Calculated properties

We ran r2SCAN meta-GGA on Sr2Pt4GaSi3 [P-4m2] and found that its Re ε$_{r}$ at 633 nm wavelength is -8.6 and its ε$_{2}$ at 633 nm is 14.